First-principles data

Q: What does r2SCAN+rVV10 give for MgPdBi2 [Pmn21]?
A: The cell volume (Z = 12) is 1210 Å³.

Task: estimate the GFN1-xTB (tight binding) result for wurtzite copper(I) chloride [P6₃mc, hexagonal].
Answer: volume of the conventional unit cell 83.66 Å³ and number of atoms in the cell 4

Q: What does r²SCAN give for LaCoBeSi₂ [I4mm, tetragonal]?
A: The unit-cell volume (Z = 2) is 159.8 Å³.

Q: What does r²SCAN give for ZnLaYAl [F-43m]?
A: The volume of the conventional unit cell (16 atoms) is 405.0 Å³.

Task: estimate the PET-MAD-S 1.6 (machine-learned potential) result for CdCuPF [P6̄m2, hexagonal].
Answer: unit cell volume 69.65 Å³ and number of atoms in the cell 4

Task: estimate the TPSS result for TaTiN [P4/nmm, tetragonal].
Answer: unit cell volume (Z = 2) 75.53 Å³ and volume per atom 12.59 Å³

Q: What does RPBE give for zincblende aluminum nitride?
A: The volume of the unit cell is 86.09 Å³ and the number of formula units Z is 4.

Q: What does r²SCAN give for Ba₂MgSeO₆ [Fm3̄m, cubic]?
A: The conventional cell volume (Z = 4) is 504.9 Å³.